Simulation summary

Y4AlTeSe2 in P2/m; r2SCAN+rVV10; mean interband ε2 from 800 to 2500 nm 20
Sc6RhSb2 in P-62m; r²SCAN; resistivity times mean free path along worst axis 60.7 ×10⁻¹⁶ Ω m²; spin polarisation of current 42 %
Ni5CuZn3 in P-62m; r²SCAN; reflectance (450 nm) 46 %; reflectance (550 nm) 60 %; reflectance (633 nm) 64 %; reflectance (650 nm) 65 %
Tl2CaHgF6 in P-1; r²SCAN; nearest neighbours (Ca–F) 2.24 Å; nearest neighbours (Hg–F) 2.27 Å; nearest neighbours (Tl–F) 2.78 Å
YFeGe2 in Pnma; r²SCAN; mean Bader basin volume (Y) 15.6 Å³; mean Bader basin volume (Fe) 14.2 Å³; mean Bader basin volume (Ge) 21.3 Å³
Co3PtSe8 in C2/m; r2SCAN+rVV10; magnetic moment 0.00 μB per atom
a-Nb0.57Ti0.43Ox; r2SCAN+rVV10 (remark: a learned potential made the glass; this method failed its lab check; its conductivities tend to be low); Allen-Feldman thermal conductivity at 300 K 0.899 W/(m K); thermal diffusivity at 300 K 0.395 mm²/s
Pt6CuSn in P4/mmm; r²SCAN; colour CIELAB (L*) 84; colour CIELAB (a*) -1; colour CIELAB (b*) 3; colour CIELAB (C*) 4
MoRu4Al3 in Cmmm, Cmmm order with 42% unlike pairs; DFT-LDA; calculated band gap 0.00 eV
CrMnRuSb in F-43m, (110) surface, 6.5 Å film; r²SCAN; density of states within about 0.2 eV of the Fermi level 0.570 states/eV per atom; spin polarisation near the Fermi level 60.80 %; largest spin moment on one atom 4.096 μB
Nb4Al3 in P6/mmm; GGA-PBEsol; volume 16.5 Å³ per atom
Ta2SiGe in P2/m; GGA-PBEsol; lowest optical phonon at the zone centre (negative if imaginary) -85.68 cm⁻¹
Ga2Al2N3P in P3m1, +1.6% biaxial strain in the (0001) plane, other dimensions held; r²SCAN; lowest optical phonon at the zone centre (negative if imaginary) 81.61 cm⁻¹
Ti6RuBi2 in P-62m; r²SCAN; plasma frequency 1.90 eV; rms Fermi velocity 2.05 ×10⁵ m/s; resistivity times mean free path 34.5 ×10⁻¹⁶ Ω m²; lowest plasma frequency 1.22 eV; highest plasma frequency 2.81 eV; resistivity times mean free path along best axis 20.3 ×10⁻¹⁶ Ω m²
RhIrAl2 in P4/mmm; r²SCAN; states at the Fermi level 0.30 per eV per atom
Ta2BSe2 in R-3m, sheet, 3 layers; LDA (VWN); density of states within about 0.2 eV of the Fermi level 0.359 states/eV per atom
CdBrF in P21/m; r2SCAN+rVV10; formation energy -1.72 eV per atom
Pd2B in Pnnm, at 300 K; r²SCAN; median free path (heat carriers) 9.7 nm; median speed (heat carriers) 2.1 km/s; median lifetime (heat carriers) 4.8 ps
yellow-phase CsSnI3 in Pnma; r2SCAN+rVV10 and r2SCAN; hole Frohlich coupling 4.13; hole polaron binding 57 meV; hole polaron mass 2.0 m_e; mean longitudinal polar phonon 13 meV
Ba4Cu3Ge20 in Pm-3n, (110) surface, ending in half a plane of BaCu over Ge; r²SCAN; work function 3.98 eV
2H-MoS2 in P63/mmc, Cr on Mo's site; r2SCAN+rVV10 with HSE06 band edges; emission width at 300 K (hole capture at charge -1) 0.22 eV
Sc2Ni2In in P4/mbm; r²SCAN; resistivity rise at 300 K 0.36 % per K; resistivity at 77 K 4.8 μΩ cm; resistivity of 8nm wire along best of three axes at 300 K 23 μΩ cm; current weighted mean free path at 300 K 6.3 nm; Drude lifetime at 300 K 14 fs; electronic thermal conductivity by Wiedemann Franz at 300 K 24 W/(m K)
Ti2SnS2Se4 in P3m1; r2SCAN+D3(BJ); lowest optical phonon at the zone centre (negative if imaginary) 21.13 cm⁻¹
BaCu2GeS4 in P3121, Nd-on-Cu substitution; r2SCAN with HSE06 band edges (remark: further charges may be stable; 4f levels left out); transition level above valence band (+2/0) 1.26 eV; transition level below conduction band (+2/0) 1.12 eV; transition level above valence band (0/-2) 2.02 eV; transition level below conduction band (0/-2) 0.36 eV